DFT results

Crystal; Space group; Theory; Result
Cd2 Se1 Te1; I-42d, #122; r2SCAN+rVV10; "cell volume 501.6 Å³; number of formula units Z 4; volume per atom 31.35 Å³"
Sc8As3PSe4; R-3m; PBEsol; cell volume (hexagonal axes, Z = 3) 939.2 Å³